crystal & space group & system & theory & remark & result \\
\hline
C8H16N4S2 & C2/c, monoclinic & - & r2SCAN+rVV10 & - & S-site Vzz -19.1 ×10²¹ V/m²; S quadrupolar asymmetry parameter ηQ 0.87; S quadrupolar coupling magnitude 32.0 MHz; highest zero-field quadrupole resonance frequency of the S nuclei 17.9 MHz \\
BaY2Se4 & Pnma, orthorhombic & evaluated at temperature T = 300 K & r2SCAN+rVV10 & - & lattice thermal conductivity along the a axis within a single 100 nm grain 1.4 W/m·K; b-axis lattice thermal conductivity of a single 100 nm grain 3.1 W/m·K; c-axis lattice thermal conductivity of a single 100 nm grain 1.4 W/m·K \\
K2CaPaS4 & P2/m, monoclinic & - & r2SCAN+rVV10 & - & distance to the convex hull 4 meV/atom; cohesive energy (E_coh) 4.87 eV atom⁻¹; calculated density 3.73 g/cm3; formation energy with SOC -1.969 eV atom⁻¹ \\
SrZn2SnGe & I4mm, tetragonal & - & DFT (r2SCAN) & - & formation enthalpy -0.4 eV atom⁻¹ \\
Dy3(SeO3)4F & P63mc & - & DFT (r2SCAN) & - & valence-band separation Ev1 − Ev2 0.09 eV \\
Ba6Bi2IBr3 & C2/m, monoclinic & - & r2SCAN+rVV10 & - & Bi-site Vzz 9.83 ×10²¹ V/m²; Bi quadrupolar asymmetry parameter ηQ 0.85; Bi quadrupolar coupling magnitude 100 MHz; highest zero-field quadrupole resonance frequency of the Bi nuclei 15.7 MHz; I-site Vzz -5.77 ×10²¹ V/m²; I quadrupolar asymmetry parameter ηQ 0.72 \\
BaAgSF & P4/nmm, tetragonal & Ag monovacancy & hybrid DFT (HSE06) & - & (0/-) acceptor level above the valence band 0.07 eV; (0/-) acceptor level below the conduction band 2.45 eV \\
Nb10Si6C & P-31m, trigonal & neutral C self-interstitial, 34-atom host supercell, chemical potentials taken from the elemental phases & DFT (r2SCAN) & - & formation energy E_f -0.4 eV \\
C8H10N4OS2 & P2_1, monoclinic & - & r2SCAN+rVV10 & - & elastic stiffness C46 0.5 GPa \\
monoclinic TaTe2(20-1) on an α-B6O(0001) substrate & - & - & r2SCAN+rVV10 with HSE06 band edges & this method failed a lab check: a barrier's change between two metals on one substrate & φBn -0.03 eV; φBp 2.83 eV \\
Ti3Ga5 & Cmcm, orthorhombic & - & DFT (r2SCAN) & - & real part of the dielectric function at 633 nm 3.6; imaginary part of the dielectric constant at a wavelength of 633 nm 19 \\
Ti4CoPd & P4/mmm, tetragonal & - & DFT (r2SCAN) & - & near-Fermi-level density of states (DOS, window half-width ≈ 0.2 eV) 0.663 states/eV per atom; spin polarisation near the Fermi level 6.55 %; arithmetic mean of the Voigt and Reuss shear moduli 65.50 GPa; VRH Young's modulus 171.0 GPa; single-crystal elastic constant C11 240.9 GPa; single-crystal elastic constant C12 77.90 GPa \\